DFT results

Ca2B2O5 in P-1 | r²SCAN | formation energy -3.0 eV per atom [lab value: Ca2B2O5 (phase not stated): formation enthalpy -2757 kJ/mol (298 K)]
MnNi3Ga2 in P-3m1, -1.5% biaxial strain in the (0001) plane | HSE (remark: doubtful) | energy relative to the unstrained cell 4.969 meV/atom | mean in-plane stress, positive in tension -4.906 GPa
C12H12Cu2N8 in P21/c | r2SCAN with spin–orbit coupling | r2SCAN gap with the coupling 1.80 eV
WRu3 in P63/mmc | r²SCAN | electron phonon coupling lambda 0.87 | three lowest branches share of lambda 22 % | superconducting temperature 9.2 K | superconducting temperature anisotropic 9.7 K | superconducting temperature by McMillan's formula 9.4 K | superconducting temperature by Allen and Dynes formula 9.8 K